{"compound": "Ca3Ni2Ga2", "space_group": "Pbcm", "system": "Ca 2p core level, reference: calcium, in space group 225", "method": "r2SCAN", "binding energy from the Fermi level [eV]": 345.24, "binding energy shift [eV]": -0.96, "initial state part of the shift [eV]": -1.34, "screening part of the shift [eV]": 0.37}
{"compound": "TaRu3", "space_group": "P-6m2", "system": "Ta 4f core level, reference: tantalum, in space group 229", "method": "r2SCAN", "binding energy from the Fermi level [eV]": 21.91, "binding energy shift [eV]": 0.31, "initial state part of the shift [eV]": 0.26, "screening part of the shift [eV]": 0.05}
{"compound": "CrB-type ScSi", "system": "Si 2p core level, reference: silicon, in space group 227", "method": "r2SCAN", "binding energy from the Fermi level [eV]": 98.46, "binding energy shift [eV]": -0.33, "initial state part of the shift [eV]": 0.00, "screening part of the shift [eV]": -0.33}
{"compound": "TaTe4", "space_group": "P4/mcc", "system": "Te 3d5/2 core level", "method": "HSE06", "binding energy from the Fermi level [eV]": 569.93}